compound	symmetry	theory	formation energy [eV/atom]	experimental value
tetragonal GaTlAs2	I-42d	r2SCAN+rVV10	-0.17	-
tetragonal Ga3Pa	I4/mmm	DFT-r2SCAN	-0.20	-
hexagonal lithium azide (LiN3)	P6/mmm	DFT-r2SCAN	-0.17	LiN3 (C2/m): formation enthalpy 10.8 kJ/mol (298 K)
thortveitite-type manganese pyroarsenate	-	r2SCAN+rVV10	-1.68	-
tetragonal PtCaSi3	I4mm	DFT-r2SCAN	-0.68	-
CoRhAl2	Fm-3m	DFT-PBEsol	-0.82	-
cubic Hg4SbTe3	P-43m	r2SCAN+rVV10	-0.04	-
orthorhombic AlPtRhLa	Cmcm	DFT-r2SCAN	-1.12	-
trigonal BeCdSSe	P3m1	DFT-PBEsol	-0.58	-
hexagonal NbKO2	P63/mmc	HSEsol	-2.27	-
monoclinic Bi2Pd2Cs	C2/m	r2SCAN+rVV10	-0.38	-
cubic strontium nitride fluoride (Sr2NF)	Fd-3m	HSEsol	-1.96	-
elpasolite LaNaCs2F6	-	DFT-r2SCAN	-3.54	-
monoclinic ZrMgLa2O6	C2/m	DFT-r2SCAN	-3.59	-
cubic gadolinium gallium garnet (Gd3Ga5O12)	Ia-3d	DFT-r2SCAN	-2.77	-
NbO(PO4)	P42/mbc	DFT-r2SCAN	-2.63	-
trigonal MoCdNaF6	P321	r2SCAN+U	-2.76	-
ZrB12	Fm-3m	DFT-r2SCAN	-0.23	-
hexagonal lanthanum scandate (LaScO3)	P-6m2	DFT-PBE	-3.14	-
trigonal ReAuO4	P3121	DFT-r2SCAN	-1.19	-
La3O4Br	P4/mmm	DFT-r2SCAN	-3.52	-
orthorhombic NiYSi3	Cmmm	DFT-r2SCAN	-0.71	-
Y3InSb4O16	P2	DFT-r2SCAN	-2.38	-
orthorhombic InZnCsF6	Imma	DFT-r2SCAN	-2.84	-